Calculated properties

Formula; Space group; Method; Remark; Result
trigonal Pb2CdSe2Te; P-3m1; PET-MAD-S 1.6 (machine-learned potential); -; "unit cell volume 173.2 Å³; number of atoms in the cell 6"
cubic perovskite KNbO3; -; LDA; -; "unit cell volume 61.04 Å³; number of formula units Z 1; volume per atom 12.21 Å³"
Tl2O; R-3m; GGA-PBE; -; "unit cell volume (hexagonal axes) 454.1 Å³; number of formula units Z 6"
hexagonal LiTaO2; P6_3/mmc; LDA; -; "unit cell volume 73.39 Å³; number of formula units Z 2; volume per atom 9.173 Å³"
K3PO4; P213; r²SCAN; -; "unit cell volume 524.5 Å³; number of atoms in the cell 32"
orthorhombic Al3BO6; Pmn2_1; HSE; -; unit cell volume (20 atoms) 167.0 Å³
tetragonal LaCu2InGe; P4/nmm; r²SCAN; -; unit cell volume (Z = 2) 195.7 Å³
tetragonal Mg30FeAlO32; P4/mmm; r2SCAN+U; -; "unit cell volume 594.6 Å³; number of atoms in the cell 64"
tetragonal ordered Hf0.5Ti0.5N; P4/mmm; revPBE; -; "unit cell volume 43.89 Å³; number of atoms in the cell 4"
orthorhombic GeSc2Se2Te2; Imm2; LDA; -; "unit cell volume 343.6 Å³; number of atoms in the cell 14"
hexagonal Ta6FeP2; P-62m; HSE; -; "unit cell volume 139.6 Å³; number of atoms in the cell 9; volume per atom 15.51 Å³"
rhombohedral NaRhS2; R-3m; LDA; -; "unit cell volume (hexagonal axes) 245.8 Å³; number of formula units Z 3; volume per atom 20.49 Å³"
rhombohedral LiSn2P2; R-3m; r²SCAN; -; unit cell volume (hexagonal axes, Z = 3) 334.6 Å³
FeAlO4; P21/c; HSE; not the ground state; "unit cell volume 106.5 Å³; number of atoms in the cell 12"
cubic Au3Si; Pm-3m; r²SCAN; -; unit cell volume (Z = 1) 68.42 Å³
hexagonal NaBeP; P6_3/mmc; r²SCAN; -; "unit cell volume (6 atoms) 101.9 Å³; volume per atom 16.98 Å³"